crystal, symmetry, method, result
"F-43m CuI(100) on F-43m InAs(100), fit 3", -, r2SCAN+rVV10, closest atomic contact across the interface 2.31 Å
intermetallic Y2ZnAl2, "P4/mbm, tetragonal", DFT-r2SCAN, reflectivity (450 nm) 52 %; reflectivity (550 nm) 54 %; reflectivity (633 nm) 53 %; reflectivity (650 nm) 53 %
chromium manganese gallium nitride (Cr2Mn4Ga3N3), "C2/c, monoclinic", DFT-r2SCAN, Cr 3d PDOS at E_F (states/eV/Cr atom) 0.36; Mn 3d PDOS at E_F (states/eV/Mn atom) 0.34; Ga 4s PDOS at E_F (states/eV/Ga atom) 0.076; Ga 4p PDOS at E_F (states/eV/Ga atom) 0.18; N 2p PDOS at E_F (states/eV/N atom) 0.13
intermetallic ScNiIrSn, "F-43m, cubic", DFT-r2SCAN, bare intraband plasma frequency ħω_p 2.32 eV; energy of the lowest plasmon mode 14.59 eV; fraction of incident sunlight absorbed by an opaque specimen 48 %; VLT (10 nm film) 33 %; average interband ε₂ between 800 and 2500 nm 48